Computed values

According to r2SCAN and r2SCAN+rVV10, ScCuSrTe2Se (Cmcm) has an ion-clamped dielectric constant of 9.46, an ionic dielectric constant of 9.98, a refractive index n of 3.08, a birefringence of 0.265, a sub-gap reflectivity R of 0.259 and an αel of 27.0 Å³ per formula unit.
According to r²SCAN, Cu2SrGeSe4 (Ama2) has an ion-clamped dielectric constant of 8.22, a min ω_opt(Γ) of 53 cm^-1, a highest Γ-point phonon frequency including LO–TO splitting of 284 cm^-1 and an inverse effective dielectric constant (1/ε∞ − 1/ε_0) of 0.03979.
Measurements on HfS2 (P-3m1) find an electronic permittivity of 6.2 (CdI2 type, in the basal plane, 298 K, infrared reflectance) and a refractive index of 2.49. According to r2SCAN and r2SCAN+rVV10, CdI2-type hafnium disulphide has an ion-clamped dielectric constant of 7.51, an ionic dielectric constant of 17.8, a refractive index n of 2.74, a birefringence of 0.787, a sub-gap reflectivity R of 0.217 and an αel of 11.0 Å³ per formula unit.
At the r2SCAN and HSE06 level, BaCu(CO3)F2 (Pbcm) shows an ion-clamped dielectric constant of 2.83, an ionic dielectric constant of 6.85, a refractive index n of 1.68, a birefringence of 0.133, a sub-gap reflectivity R of 0.065 and an αel of 9.01 Å³ per formula unit.